DFT results

We ran DFT-r2SCAN on Al12ZnMg16 (Cm, monoclinic) and found that its field gradient Vzz (Zn) is 2.07 ×10²¹ V/m², its field gradient's asymmetry (Zn) is 0.93, its quadrupole coupling size (Zn) is 6.11 MHz and its highest NQR line (Zn) is 1.63 MHz. We ran r2SCAN+rVV10 on AgHg2AlTe4 (I-42m) and found that its field gradient Vzz (Te) is -16.7 ×10²¹ V/m² and its field gradient's asymmetry (Te) is 0.21. We ran DFT-r2SCAN on Rh2Ni3Fe3 (Pmmm, orthorhombic) and found that its field gradient Vzz (Rh) is 1.13 ×10²¹ V/m² and its field gradient's asymmetry (Rh) is 0.46. When Ba3Ho2WO9 (P-3m1) is calculated with DFT-r2SCAN, the field gradient Vzz (W) is 2.88 ×10²¹ V/m² and the field gradient's asymmetry (W) is 0.00. We ran DFT-r2SCAN on Zn2RaSi2O7 (Cmcm, orthorhombic) and found that its field gradient Vzz (Ra) is 36.2 ×10²¹ V/m², its field gradient's asymmetry (Ra) is 0.32, its field gradient Vzz (Zn) is -1.47 ×10²¹ V/m², its field gradient's asymmetry (Zn) is 0.78, its quadrupole coupling size (Zn) is 4.33 MHz and its highest NQR line (Zn) is 1.19 MHz. We ran DFT-r2SCAN on Rb2Cd2O3 (P21/c) and found that its field gradient Vzz (Rb) is 8.28 ×10²¹ V/m², its field gradient's asymmetry (Rb) is 0.50, its quadrupole coupling size (Rb) is 26.7 MHz, its highest NQR line (Rb) is 13.9 MHz, its field gradient Vzz (Cd) is 9.27 ×10²¹ V/m² and its field gradient's asymmetry (Cd) is 0.12. We ran DFT-r2SCAN on Rh4Sr3Ge4 (I-43m, cubic) and found that its field gradient Vzz (Sr) is -15.2 ×10²¹ V/m², its field gradient's asymmetry (Sr) is 0.00, its quadrupole coupling size (Sr) is 112 MHz, its highest NQR line (Sr) is 18.7 MHz, its field gradient Vzz (Rh) is -1.91 ×10²¹ V/m² and its field gradient's asymmetry (Rh) is 0.00. We ran r2SCAN+rVV10 on InZnBa3 (Cmcm, orthorhombic) and found that its field gradient Vzz (Zn) is -0.43 ×10²¹ V/m², its field gradient's asymmetry (Zn) is 0.61, its quadrupole coupling size (Zn) is 1.27 MHz, its highest NQR line (Zn) is 0.358 MHz, its field gradient Vzz (In) is 1.62 ×10²¹ V/m² and its field gradient's asymmetry (In) is 0.17. When MoY2Na3O6 (C2/m, monoclinic) is calculated with r2SCAN+U, the field gradient Vzz (Y) is 7.04 ×10²¹ V/m², the field gradient's asymmetry (Y) is 0.04, the field gradient Vzz (Mo) is 1.05 ×10²¹ V/m², the field gradient's asymmetry (Mo) is 0.34, the quadrupole coupling size (Mo) is 0.559 MHz and the highest NQR line (Mo) is 0.164 MHz. When double perovskite PtNiLa2O6 is calculated with r2SCAN+U, the field gradient Vzz (La) is -11.4 ×10²¹ V/m², the field gradient's asymmetry (La) is 0.40, the quadrupole coupling size (La) is 57.0 MHz, the highest NQR line (La) is 12.0 MHz, the field gradient Vzz (Ni) is -0.64 ×10²¹ V/m² and the field gradient's asymmetry (Ni) is 0.46. When ZnCu2Sr (R3m, rhombohedral) is calculated with DFT-r2SCAN, the field gradient Vzz (Sr) is -6.27 ×10²¹ V/m², the field gradient's asymmetry (Sr) is 0.00, the quadrupole coupling size (Sr) is 46.2 MHz, the highest NQR line (Sr) is 7.70 MHz, the field gradient Vzz (Zn) is 8.25 ×10²¹ V/m² and the field gradient's asymmetry (Zn) is 0.00. We ran DFT-r2SCAN on CaPt2Ga2 (I4/mmm) and found that its field gradient Vzz (Ca) is -1.50 ×10²¹ V/m², its field gradient's asymmetry (Ca) is 0.00, its quadrupole coupling size (Ca) is 1.48 MHz, its highest NQR line (Ca) is 0.318 MHz, its field gradient Vzz (Ga) is -1.64 ×10²¹ V/m² and its field gradient's asymmetry (Ga) is 0.00. When Ag4Ca3Si2 (C2/m, monoclinic) is calculated with DFT-r2SCAN, the field gradient Vzz (Si) is 2.10 ×10²¹ V/m² and the field gradient's asymmetry (Si) is 0.27. We ran DFT-r2SCAN on Y5As4S (I4/m, tetragonal) and found that its field gradient Vzz (As) is -0.80 ×10²¹ V/m², its field gradient's asymmetry (As) is 0.36, its quadrupole coupling size (As) is 6.00 MHz, its highest NQR line (As) is 3.06 MHz, its field gradient Vzz (S) is 0.11 ×10²¹ V/m² and its field gradient's asymmetry (S) is 0.00. We ran DFT-r2SCAN on Sr2CoGa3 (P63/mmc) and found that its field gradient Vzz (Sr) is 4.21 ×10²¹ V/m², its field gradient's asymmetry (Sr) is 0.01, its quadrupole coupling size (Sr) is 31.1 MHz, its highest NQR line (Sr) is 5.18 MHz, its field gradient Vzz (Co) is -3.46 ×10²¹ V/m² and its field gradient's asymmetry (Co) is 0.11. When MnHg2KCl8 (P-1, triclinic) is calculated with r2SCAN+U+rVV10, the field gradient Vzz (K) is -1.34 ×10²¹ V/m², the field gradient's asymmetry (K) is 0.59, the quadrupole coupling size (K) is 1.96 MHz and the highest NQR line (K) is 1.04 MHz. We ran DFT-r2SCAN on Nd2Mn3Cu9As7 (P-6) and found that its field gradient Vzz (Mn) is -1.15 ×10²¹ V/m², its field gradient's asymmetry (Mn) is 0.04, its quadrupole coupling size (Mn) is 9.22 MHz and its highest NQR line (Mn) is 2.76 MHz. When Ba2MgRhO6 (Fm-3m) is calculated with DFT-r2SCAN, the field gradient Vzz (Ba) is 0.71 ×10²¹ V/m², the field gradient's asymmetry (Ba) is 0.00, the quadrupole coupling size (Ba) is 4.05 MHz, the highest NQR line (Ba) is 2.03 MHz, the field gradient Vzz (Mg) is 0.00 ×10²¹ V/m² and the field gradient Vzz (Rh) is -0.015 ×10²¹ V/m². When La4SrSb5 (Immm, orthorhombic) is calculated with r2SCAN+rVV10, the field gradient Vzz (Sr) is -1.79 ×10²¹ V/m², the field gradient's asymmetry (Sr) is 0.46, the quadrupole coupling size (Sr) is 13.2 MHz and the highest NQR line (Sr) is 2.16 MHz. We ran DFT-r2SCAN on SrCaGa2Al2 (P-3m1) and found that its field gradient Vzz (Sr) is -0.62 ×10²¹ V/m², its field gradient's asymmetry (Sr) is 0.00, its quadrupole coupling size (Sr) is 4.54 MHz, its highest NQR line (Sr) is 0.757 MHz, its field gradient Vzz (Ca) is 0.00 ×10²¹ V/m² and its field gradient Vzz (Ga) is 6.59 ×10²¹ V/m². When Zn2Ir2RhMgY3 (Amm2, orthorhombic) is calculated with DFT-r2SCAN, the field gradient Vzz (Zn) is -2.08 ×10²¹ V/m², the field gradient's asymmetry (Zn) is 0.62, the quadrupole coupling size (Zn) is 6.13 MHz and the highest NQR line (Zn) is 1.73 MHz. We ran DFT-r2SCAN on FePt12Sn3 (P4/mmm) and found that its field gradient Vzz (Fe) is -0.50 ×10²¹ V/m². We ran DFT-r2SCAN on SnGaSc4C2 (P-6m2, hexagonal) and found that its field gradient Vzz (C) is 0.51 ×10²¹ V/m² and its field gradient's asymmetry (C) is 0.00. We ran DFT-r2SCAN on SrPdAgGa2 (I-4m2) and found that its field gradient Vzz (Sr) is -1.76 ×10²¹ V/m², its field gradient's asymmetry (Sr) is 0.00, its quadrupole coupling size (Sr) is 12.9 MHz, its highest NQR line (Sr) is 2.16 MHz, its field gradient Vzz (Pd) is 5.42 ×10²¹ V/m² and its field gradient's asymmetry (Pd) is 0.00. We ran DFT-r2SCAN on FrK2PtO2 (Pnnm) and found that its field gradient Vzz (Fr) is 34.3 ×10²¹ V/m², its field gradient's asymmetry (Fr) is 0.10, its field gradient Vzz (K) is 4.05 ×10²¹ V/m², its field gradient's asymmetry (K) is 0.23, its quadrupole coupling size (K) is 5.91 MHz and its highest NQR line (K) is 2.98 MHz. When In4Ag2PtBa (R-3m, rhombohedral) is calculated with DFT-r2SCAN, the field gradient Vzz (Ba) is -1.36 ×10²¹ V/m², the field gradient's asymmetry (Ba) is 0.00, the quadrupole coupling size (Ba) is 7.74 MHz, the highest NQR line (Ba) is 3.87 MHz and the field gradient's asymmetry (Ag) is 0.00. When NiY4Te2Se (P2/m, monoclinic) is calculated with r2SCAN+rVV10, the field gradient Vzz (Ni) is -6.22 ×10²¹ V/m², the field gradient's asymmetry (Ni) is 0.36, the quadrupole coupling size (Ni) is 24.4 MHz, the highest NQR line (Ni) is 12.4 MHz, the field gradient Vzz (Se) is -1.62 ×10²¹ V/m² and the field gradient's asymmetry (Se) is 0.28. We ran DFT-r2SCAN on InCuPd4P (P4/mmm, tetragonal) and found that its field gradient Vzz (Cu) is -1.72 ×10²¹ V/m², its field gradient's asymmetry (Cu) is 0.00, its quadrupole coupling size (Cu) is 9.14 MHz, its highest NQR line (Cu) is 4.57 MHz, its field gradient Vzz (In) is -3.88 ×10²¹ V/m² and its field gradient's asymmetry (In) is 0.00. We ran r2SCAN+rVV10 on Rb3CaSn2Br9 (P-3m1) and found that its field gradient Vzz (Ca) is 0.092 ×10²¹ V/m², its field gradient's asymmetry (Ca) is 0.00, its quadrupole coupling size (Ca) is 0.090 MHz, its highest NQR line (Ca) is 0.019 MHz, its field gradient Vzz (Sn) is -0.049 ×10²¹ V/m² and its field gradient's asymmetry (Sn) is 0.00. When PtMgCa2O6 (C2/m, monoclinic) is calculated with DFT-r2SCAN, the field gradient Vzz (Ca) is -2.56 ×10²¹ V/m², the field gradient's asymmetry (Ca) is 0.42, the quadrupole coupling size (Ca) is 2.52 MHz, the highest NQR line (Ca) is 0.531 MHz, the field gradient Vzz (Mg) is -0.25 ×10²¹ V/m² and the field gradient's asymmetry (Mg) is 0.23. We ran DFT-r2SCAN on InAg3Sr (Cm, monoclinic) and found that its field gradient Vzz (Sr) is 3.49 ×10²¹ V/m², its field gradient's asymmetry (Sr) is 0.74, its quadrupole coupling size (Sr) is 25.7 MHz, its highest NQR line (Sr) is 4.10 MHz, its field gradient Vzz (In) is -8.76 ×10²¹ V/m² and its field gradient's asymmetry (In) is 0.59. We ran r2SCAN+U on MnTi(BO3)2 (R-3) and found that its field gradient Vzz (O) is -5.95 ×10²¹ V/m², its field gradient's asymmetry (O) is 0.76, its quadrupole coupling size (O) is 3.68 MHz and its highest NQR line (O) is 1.01 MHz.